Calculations on RbLi2InCl6 (R-3) with HSE06 yield a theoretical band gap of 5.41 eV.
With r2SCAN+rVV10, we obtain for VTeSe (#2) a Se 4p PDOS per atom integrated over occupied states of 4.5 and an occupied Se 4p band center relative to the Fermi level of -3.25 eV.
With r2SCAN, we obtain for the neutral Cu vacancy (V$_{\mathrm{Cu}}$) in Cu$_{2}$SiS$_{3}$ (#36) (Cu-rich) an unrelaxed formation energy E$_{f}$ of 0.56 eV.
Calculations on Mg5CoNi2O8 (P4/mmm) with r2SCAN (remark: not the ground state) yield an enthalpy of formation of -2.26 eV atom⁻¹.